Simulation summary

CaHfV2O8 (I-4m2, No. 119) (for T = 300 K) was studied in r2SCAN meta-GGA, where its cubic forces at classical thermal displacements percent of harmonic equals 14, its four phonon percent of heat carrying phonons scattering equals 7 and its tunnelling percent of conductivity equals 13.

Co2TeO3 (C2/c) (at 600 K) was studied in r2SCAN+U, where its cubic forces at classical thermal displacements percent of harmonic equals 26, its four phonon percent of heat carrying phonons scattering equals 16 and its tunnelling percent of conductivity equals 16.

Within r2SCAN meta-GGA, InGa2N3 (Cc) (at 600 K) is found to have a cubic forces at classical thermal displacements percent of harmonic of 21, a four phonon percent of heat carrying phonons scattering of 10 and a tunnelling percent of conductivity of 1.

Within r2SCAN meta-GGA, BaBe2N2 (I4/mcm) (at 600 K) is found to have a cubic forces at classical thermal displacements percent of harmonic of 20, a four phonon percent of heat carrying phonons scattering of 16 and a tunnelling percent of conductivity of 7.

Within r2SCAN meta-GGA, gamma-BaP2O6 (for T = 600 K) is found to have a cubic forces at classical thermal displacements percent of harmonic of 18.

Bi2Se3 (P-3m1, No. 164) (for T = 300 K) was studied in r2SCAN+rVV10, where its cubic forces at classical thermal displacements percent of harmonic equals 21, its four phonon percent of heat carrying phonons scattering equals 7 and its tunnelling percent of conductivity equals 6.

Within r2SCAN meta-GGA, Mg2SiO4 (Cmc2_1, No. 36) (for T = 600 K) is found to have a cubic forces at classical thermal displacements percent of harmonic of 15, a four phonon percent of heat carrying phonons scattering of 14 and a tunnelling percent of conductivity of 25.

Within r2SCAN meta-GGA, scheelite SrWO4 (for T = 300 K) is found to have a cubic forces at classical thermal displacements percent of harmonic of 14, a four phonon percent of heat carrying phonons scattering of 6 and a tunnelling percent of conductivity of 8.